First-principles data

Calculations on ilmenite-type ZnGeO3 [R-3] with rigid-ion Morse (force field) yield a conventional cell volume (hexagonal axes, 30 atoms) of 291.8 Å³.
With r2SCAN, we obtain for Ir2Pd2Co3NiSi4 [Fmm2] a conventional cell volume of 591.3 Å³ and a number of atoms in the cell of 48.